Computed values

We ran HSE06 on monoclinic Fr2Na3I5 (C2/m, No. 12) and found that its formation energy is -1.5 eV/atom.